{"compound": "ClF6Rb", "space_group": "R-3m, no. 166", "method": "LDA", "computed minimum direct energy gap [eV]": 3.009}
{"compound": "zincblende gallium arsenide", "space_group": "F-43m, no. 216", "system": "Zn incorporated on the Ga sublattice paired with Se incorporated on the As sublattice", "method": "r²SCAN", "lowest energy found at a separation of 4.7 Å relative to the nearest-neighbor pair (charge state 0) [eV]": 0.27}